Computed values

YMnScGaO₆ (P31m, no. 157), transition: either by HSE06 fit to orders -> θCW (HSE06, fit to magnetic configurations) -430 K